Simulation summary

hexagonal GaAgHf₄N₂ [P-6m2] / GGA-PBEsol / density of states within about 0.2 eV of the Fermi level 0.428 states/eV per atom / shear modulus (Hill average) 80.45 GPa / Young's modulus (Hill average) 207.7 GPa / elastic constant C11 289.1 GPa / elastic constant C12 93.93 GPa / elastic constant C13 113.5 GPa
tetragonal VSn₃Ba₄O₁₂ [I4/mmm] / r2SCAN+U / energy above hull 49 meV/atom / density 6.97 g/cm³ / formation energy with spin-orbit coupling -2.616 eV/atom
Gd6Y6Mg3Al10Si6O48 [R-3] / r²SCAN / volume 11.2 Å³ per atom
rhombohedral SnInBiGeTe₆ [R3], temperature: 900, bands: hse06, carriers: electrons, doping: 19 / phonons at Γ and the response to a field (r2SCAN+rVV10) / static permittivity, as AMSET was given it 23.6 / polar phonon's effective energy 15 meV
triclinic AuTm₃O₆ [P-1] / r²SCAN / electron density of states mass 2.6 m_e / effective density of conduction states at 300 K 1e+20 per cm³ / distance to the next conduction band 3.20 eV / hole mass 2.1 m_e / hole density of states mass 2.3 m_e / effective density of valence states at 300 K 9e+19 per cm³
rhombohedral ZrBi₂CaO₆ [R3], valence-band holes / HSE06 + spin-orbit coupling (remark: The holes are so heavy that they may hop rather than move in bands, which the calculation assumes) / Seebeck coefficient at 900 K (doping 1e+18 per cm³) 837 μV/K / Seebeck coefficient at 900 K (doping 1e+19 per cm³) 638 μV/K / Seebeck coefficient at 900 K (doping 1e+20 per cm³) 440 μV/K / Seebeck coefficient at 900 K (doping 1e+21 per cm³) 242 μV/K
monoclinic MgTi₂O₁₀P₂ [P2₁/c], Li-for-Mg substitution (Li_Mg) / r2SCAN with HSE06 band edges (remark: further charges may be stable) / transition level above valence band (0/-1) 1.22 eV / transition level below conduction band (0/-1) 3.84 eV
Mn3Al2B2 [P2/m], wavelength: 532, thickness: 10 / r²SCAN / yellowness b* 5 / chroma C* 5 / share of sunlight that a flat surface absorbs 46 % / transmittance of daylight through a film 10 nm thick 28 % / width of the hyperbolic range of photon energy 0.00 eV / contrast of the reflectance between polarisations at 532 nm 4 points
monoclinic TiGa₂Al₂O₈ [C2/m] / LDA / calculated band gap 2.60 eV
tetragonal VBa₂Si₂O₈ [P4bm] / r²SCAN (remark: the magnetic order is undecided) / largest atomic moment 0.70 μB / magnetisation 0.00 T / lead of parallel spins over the best other order 0.0 meV per magnetic atom
rhombohedral Ti₄Zr₃N₇ [R-3m] / TASK / density of states within about 0.4 eV of the Fermi level 0.358 states/eV per atom
trigonal Al₂BaH₂ [P-3m1] / HSEsol (remark: without LO-TO splitting) / highest zone-center phonon frequency 1452 cm⁻¹